Simulation summary

Compound; Symmetry; Method; Result
Sn₂Ba₃O₇; I4/mmm, #139; HSE; "calculated minimum direct band gap 3.87 eV; calculated Eg (with SOC) 3.54 eV; calculated direct gap Eg,dir with spin-orbit coupling included 3.81 eV"
BiMg₂H; Pnma, #62; HSE; calculated band gap Eg 1.00 eV
Zn₄Pt₂Hf; I4/mmm, #139; r²SCAN; atomic volume 15.3 A^3/atom
La₃Ge₃Si; Imm2, #44; r²SCAN; "intraband plasma frequency 2.77 eV; root mean square (RMS) electron velocity on the Fermi surface 3.92 ×10⁵ m/s; resistivity–mean free path product (ρλ) 28.0 ×10⁻¹⁶ Ω m²; smallest principal plasma frequency 2.10 eV; ωp,max 3.66 eV; ρλ product along the best axis 15.7 ×10⁻¹⁶ Ω m²"